- scheelite-type BaWO4: r2SCAN+rVV10 unit cell volume (24 atoms) 396.3 Å³
- Os2VAl [Fm-3m]: r²SCAN unit cell volume 215.7 Å³, number of atoms in the cell 16, volume per atom 13.48 Å³
- Sm2Mg11Zn3 [P4/mmm]: r²SCAN unit cell volume (16 atoms) 352.5 Å³
- BaTh2GeNb2O12 [#15]: r²SCAN unit cell volume (Z = 4) 995.0 Å³